Calculated properties

With r2SCAN meta-GGA, we obtain for Ba3AlSn2O9 (P-3m1) a computed band gap in the semiconducting spin channel of 2.79 eV.
With r2SCAN meta-GGA, we obtain for CsPt(PO4)2 (R-3) a computed band gap in the semiconducting spin channel of 2.84 eV.
Calculations on monoclinic Ac2FeO6Zn (C2/m, No. 12) with r2SCAN+U yield a computed band gap in the semiconducting spin channel of 2.70 eV.
Calculations on monoclinic Mn2O7Sr2Y (P2_1/m, No. 11) with r2SCAN+U yield a computed band gap in the semiconducting spin channel of 3.30 eV.
Calculations on KHgZnF6 (P-31c) with r2SCAN meta-GGA yield a computed band gap in the semiconducting spin channel of 4.25 eV.
With r2SCAN+rVV10, we obtain for rhombohedral Cl6IrLi2 (R-3, No. 148) a computed band gap in the semiconducting spin channel of 2.76 eV.